Simulation summary

At the DFT (r2SCAN) level, La2 Pd6 Si1 (#166) shows a unit cell volume (hexagonal axes) of 504.6 Å³ and a number of formula units Z of 3.
At the DFT (PBEsol) level, Al1 Ga1 O3 (#161) shows a unit cell volume (hexagonal axes, Z = 6) of 273.4 Å³.
According to SevenNet-l3i5 (machine-learned potential), Mg4 O5 Zn1 (#160) has a unit cell volume (hexagonal axes) of 369.6 Å³ and a number of formula units Z of 3.
At the DFT (r2SCAN) level, arsenopyrite-type RhP2 (P21/c) shows a unit cell volume of 181.3 Å³ and a number of atoms in the cell of 12.
At the DFT (r2SCAN) level, K1 N3 (#10) shows a unit cell volume (4 atoms) of 67.88 Å³.
At the r2SCAN+rVV10 level, Cl7 Cs2 Cu1 (#139) shows a unit cell volume (20 atoms) of 568.8 Å³.
According to MS1, Nb2 Ti1 (#65) has a unit cell volume (Z = 4) of 210.7 Å³.
According to DFT (r2SCAN), O10 Sn3 Zn4 (#12) has a unit cell volume (Z = 2) of 414.8 Å³ and a volume per atom of 12.20 Å³.
At the DFT (PBE) level, LiCoO2 (Fd-3m) shows a unit cell volume of 524.8 Å³, a number of atoms in the cell of 64 and a volume per atom of 8.200 Å³.
According to rigid-ion Morse (force field), Ge1 O6 Si2 (#5) has a unit cell volume of 247.4 Å³, a number of formula units Z of 2 and a volume per atom of 13.75 Å³.
At the r2SCAN+rVV10 level, Cl1 F4 P1 (#63) shows a unit cell volume of 380.6 Å³ and a number of atoms in the cell of 24.
At the r2SCAN+rVV10 level, NaBaHTe (P-6m2) shows a unit cell volume of 103.8 Å³ and a number of formula units Z of 1.